Simulation summary

Ba4InTaO8 in Cmmm (temperature: 600 K) was studied in r2SCAN, where its a-axis κph within one 100 nm crystallite equals 1.7 W/mK, its b-axis lattice thermal conductivity of a single 100 nm grain equals 1.3 W/mK and its intragrain lattice thermal conductivity along c for a grain size of 100 nm equals 1.6 W/mK. Within PBEsol+DMFT at 600 K with a fixed double counting, paramagnetic, Ti3TaGa2N2 in P3m1 is found to have a paramagnetic DMFT band gap of 0.0 eV, a DMFT mass renormalization of 1.15, a DMFT Sommerfeld coefficient per mole of formula units of 9.3 mJ/(mol K²), a largest single-axis instantaneous local moment from dynamical mean-field theory of 1.56 Bohr magnetons and a largest PM-state long-lived site magnetic moment along one axis calculated with DMFT of 0.13 Bohr magnetons. Within r2SCAN, Li4Am(BO3)2 in P42/mnm is found to have an electron band mass of 0.60 mₑ. SrAg2In6 in P4/mmm was studied in r2SCAN, where its Ag 4d orbital occupancy per atom equals 9.8, its EF-referenced center of mass of the occupied Ag 4d partial DOS equals -5.13 eV, its In 5s orbital occupancy per atom equals 1.3, its EF-referenced center of mass of the occupied In 5s partial DOS equals -4.88 eV, its In 5p orbital occupancy per atom equals 1.9 and its EF-referenced center of mass of the occupied In 5p partial DOS equals -3.37 eV. TiFeSi2 in Pbam was studied in r2SCAN, where its DOS(EF) equals 0.47 per eV per atom. Within r2SCAN, Li4SeS in P4/mmm is found to have a Pugh's ratio B/G of 1.22, a vl of 5.90 km s⁻¹, a transverse acoustic velocity of 3.69 km s⁻¹, a vm of 4.07 km s⁻¹, a Debye temperature (ΘD) of 475 K and a κL,min of 1.1 W/mK. Ra2La2Cu2Ti2O11 in P4/mmm was studied in r2SCAN, where its electron band mass equals 0.95 mₑ. Positive charge carriers (holes) in Sr2MgBi2 in Cmc21 was studied in r²SCAN + SOC (remark: The undoped crystal's own electrons and holes change the coefficient by 10 μV/K or more up to 10¹⁸ per cm³ at 600 K and up to 10¹⁹ at 900 K, and the second set's often at heavier doping and lower temperature too. Those values hang on the gap, and on giving electrons and holes the same relaxation time. r2SCAN usually makes a gap too narrow. HSE06 gives these bands a gap of 0.47 eV), where its maximum power factor divided by relaxation time at 300 K equals 3.9 ×10¹⁰ W/(m K² s), its maximum power factor divided by relaxation time at 600 K equals 11 ×10¹⁰ W/(m K² s) and its maximum power factor divided by relaxation time at 900 K equals 19 ×10¹⁰ W/(m K² s).